{"compound": "AuGe₂Se₂", "space_group": "C2/m, #12", "method": "r2SCAN+rVV10", "energy above hull [meV/atom]": 65, "cohesive energy [eV/atom]": 3.60, "states at Fermi level [per eV per atom]": 0.23, "unenhanced Sommerfeld coefficient [mJ/(mol K²)]": 2.65, "density [g/cm³]": 7.28, "formation energy with spin-orbit coupling [eV/atom]": -0.129}
{"compound": "Ag3AsSe4", "space_group": "Pmn21", "method": "r2SCAN, harmonic, at constant volume", "harmonic heat capacity at 298 K by r2SCAN [J/(mol K)]": 192.0}
{"compound": "Ba₄OCl₆", "space_group": "P6₃mc, #186", "method": "r2SCAN+rVV10", "vibrational entropy (50 K) [J/(mol K)]": 65, "vibrational entropy (100 K) [J/(mol K)]": 174, "vibrational entropy (200 K) [J/(mol K)]": 331, "vibrational entropy (298 K) [J/(mol K)]": 433, "vibrational entropy (600 K) [J/(mol K)]": 620, "vibrational entropy (1000 K) [J/(mol K)]": 759}
{"compound": "NiNbP₂", "space_group": "P6₃/mmc, #194", "system": "at the lattice parameters of NiMoP₂", "method": "PBEsol+DMFT", "electronic heat capacity coefficient γ [mJ/(mol K²)]": 3.912}
{"compound": "Hf₃Co₂Li₃", "space_group": "P6̄2m, #189", "method": "PBEsol+DMFT", "electronic heat capacity coefficient γ [mJ/(mol K²)]": 14.008}
{"compound": "La3SiBr3", "space_group": "I4132", "method": "r2SCAN+rVV10", "energy above hull [meV/atom]": 0.0, "cohesive energy [eV/atom]": 4.85, "states at Fermi level [per eV per atom]": 0.39, "unenhanced Sommerfeld coefficient [mJ/(mol K²)]": 6.44, "density [g/cm³]": 5.05}
{"compound": "CaCu5-type LaNi₅", "lab value": "heat capacity = 155 J/(mol K) (298.15 K, calorimetry)", "method": "r2SCAN, quasi-harmonic to first order, at constant pressure, with the electrons' part, if any", "heat capacity at constant pressure at 300 K by r2SCAN [J/(mol K)]": 146.4}
{"compound": "La₂NiGa₁₀", "space_group": "I4/mmm, #139", "method": "r2SCAN+rVV10, quasi-harmonic to first order, at constant pressure, with the electrons' part, if any", "heat capacity at constant pressure at 300 K by r2SCAN [J/(mol K)]": 318}
{"compound": "CoNiGe (101̄0)", "space_group": "P6̄2m, #189", "system": "film 5.7 angstroms in thickness", "method": "PBEsol+DMFT", "electronic heat capacity coefficient γ [mJ/(mol K²)]": 33.72}
{"compound": "Hf₅PtZn₄", "space_group": "P4/mmm, #123", "method": "DFT (r2SCAN)", "energy above hull [meV/atom]": 55, "cohesive energy [eV/atom]": 4.72, "states at Fermi level [per eV per atom]": 0.50, "unenhanced Sommerfeld coefficient [mJ/(mol K²)]": 11.9, "density [g/cm³]": 12.61, "formation energy with spin-orbit coupling [eV/atom]": -0.386}
{"compound": "Ni₂AgGa", "space_group": "P4/mmm, #123", "method": "DFT (r2SCAN)", "energy above hull [meV/atom]": 198, "cohesive energy [eV/atom]": 3.81, "states at Fermi level [per eV per atom]": 0.25, "unenhanced Sommerfeld coefficient [mJ/(mol K²)]": 2.40, "density [g/cm³]": 9.56}
{"compound": "ScZr₃C", "space_group": "Pm3̄m, #221", "method": "DFT-PBEsol", "lowest optical phonon at the zone centre (negative if imaginary) [cm⁻¹]": 136.8, "mean linear thermal expansion coefficient at 300 K [10⁻⁶/K]": 4.834, "mean Grüneisen parameter at 300 K": 0.914, "heat capacity at constant pressure at 300 K [J/(mol K)]": 115.45, "entropy at 298.15 K [J/(mol K)]": 154.45}